According to r2SCAN, Ca15Ge9O32 in P1 has a formation energy with respect to competing phases of 30 meV per atom.
According to r2SCAN, RhAsS in Pmn21 has a theoretical bandgap of 0.3 eV. When RhAsS (phase not stated) is measured, the band gap is 1.2 eV.
At the HSE06 level, PbHgZnTe3 in I4mm (at 2 GPa) shows an electronic density of states near the Fermi level (within about 0.2 eV) of 0.360 states/eV per atom.
At the r2SCAN level, the (110) surface of ScCu2Al in Fm-3m (6.5 Å film) shows a surface energy σ of 1.6 J m⁻².